Task: estimate the DFT (PBE) result for hexagonal gadolinium(III) oxide (space group P-3m1).
Answer: net magnetic moment 0.00 μB/atom

Task: estimate the r2SCAN+U result for NiHPO4·H2O (space group Cmc21).
Answer: computed least direct gap 4.44 eV

Q: What does r2SCAN+rVV10 give for RbLaSe2 (space group R-3m)?
A: The computed least direct gap is 2.89 eV.

Task: estimate the DFT (PBE) result for wurtzite cadmium(II) selenide.
Answer: computed band gap 0.52 eV
As measured, it has a band gap of 1.74 eV (hexagonal).